| crystal | space group | system | theory | remark | result |
|---|---|---|---|---|---|
| Li4IrTcO6 | C2 | - | DFT-r2SCAN | - | sizes of spin moments (with spin-orbit coupling, Tc) 1.21 μB; net spin moment (with spin-orbit coupling) 2.02 μB per formula unit |
| NaIn₂Cl₃ | #71 | - | GAM | without LO-TO splitting | highest zone-center phonon frequency 146 cm⁻¹ |
| BaAs₂O₆ | #162 | at 300 K | DFT-r2SCAN | - | median speed (heat carriers along the worst direction) 2.2 km/s; median lifetime (heat carriers along the worst direction) 16 ps |
| Co₃Sn₄ | #166 | on the lattice of Rh3Sn4 | DFT-PBEsol | - | density of states within about 0.2 eV of the Fermi level 0.522 states/eV per atom; spin polarisation near the Fermi level 19.30 %; shear modulus (Hill average) 19.42 GPa; Young's modulus (Hill average) 53.06 GPa; elastic constant C11 91.93 GPa; elastic constant C12 50.71 GPa |
| FeGeMoO₆ | #102 | - | DFT-r2SCAN | - | Neel temperature 173 K; mean field temperature 357 K; Curie Weiss temperature -76 K; magnon bandwidth 252 meV; fastest magnon speed 9.2 km/s; slowest magnon speed 5.0 km/s |
| Sc₂PtAu | #225 | - | DFT-r2SCAN | - | states at the Fermi level 0.61 per eV per atom |
| DyIr₂B₂ | #70 | - | DFT-r2SCAN | - | plasma frequency 4.23 eV; rms Fermi velocity 5.03 ×10⁵ m/s; resistivity times mean free path 15.1 ×10⁻¹⁶ Ω m²; lowest plasma frequency 3.50 eV; highest plasma frequency 5.19 eV; resistivity times mean free path along best axis 9.93 ×10⁻¹⁶ Ω m² |
| MgCdZnSe₃ | #186 | - | DFT-PBEsol | - | mean electron effective mass 0.10 electron masses |